First-principles data

| formula | symmetry | theory | result |
|---|---|---|---|
| ordered Na<sub>0.5</sub>Li<sub>0.5</sub>FeP | P4mm, no. 99 | PET-MAD-S 1.6 (machine-learned potential) | unit cell volume 90.50 Å³; number of atoms in the cell 6 |
| Sb3As | R3m | LDA | unit cell volume (hexagonal axes) 323.5 Å³; number of atoms in the cell 12; volume per atom 26.96 Å³ |
| BaEuO2 | P4/nmm | r²SCAN | unit cell volume (Z = 2) 150.1 Å³ |
| SrCdAsBr | Pmm2, no. 25 | PET-MAD-S 1.6 (machine-learned potential) | unit cell volume 125.2 Å³; number of atoms in the cell 4; volume per atom 31.29 Å³ |
| α-gallium phosphate | - | SevenNet-0 (machine-learned potential) | unit cell volume (18 atoms) 246.0 Å³; volume per atom 13.66 Å³ |
| Sc<sub>2</sub>VPO<sub>8</sub> | I-4m2, no. 119 | r²SCAN | unit cell volume 268.4 Å³; number of atoms in the cell 24; volume per atom 11.18 Å³ |
| InB3N3P | Pmm2 | PBE+D3(BJ) | unit cell volume (8 atoms) 98.00 Å³ |
| RbAcTa<sub>2</sub>O<sub>7</sub> | P4/mmm, no. 123 | r²SCAN | unit cell volume 172.3 Å³; number of atoms in the cell 11 |
| K<sub>2</sub>NaTaO<sub>8</sub> | I-42m, no. 121 | AM05 | unit cell volume (24 atoms) 340.9 Å³; volume per atom 14.21 Å³ |
| SiGe<sub>3</sub>O<sub>8</sub> | P3m1, no. 156 | PBE | unit cell volume 248.3 Å³; number of formula units Z 1 |
| Zn2SSe | P3m1 | PET-OMAD-S (machine-learned potential) | unit cell volume 83.06 Å³; number of formula units Z 1 |
| Rb2GeS3 | C2/m | r2SCAN+rVV10 | unit cell volume 718.8 Å³; number of formula units Z 4 |
| LiCa<sub>4</sub>SnGe<sub>2</sub> | I4/mcm, no. 140 | r²SCAN | unit cell volume 887.4 Å³; number of atoms in the cell 32 |
| Al<sub>2</sub>B<sub>3</sub>N<sub>3</sub>P<sub>2</sub> | R3m, no. 160 | r2SCAN+rVV10 | unit cell volume (hexagonal axes) 305.7 Å³; number of formula units Z 3 |
| FeNi<sub>5</sub>Al<sub>2</sub> | I4/mmm, no. 139 | PBEsol | unit cell volume (Z = 2) 177.3 Å³ |
| FrIn<sub>2</sub>Cl<sub>3</sub> | I4/mmm, no. 139 | r²SCAN | unit cell volume (Z = 2) 454.3 Å³ |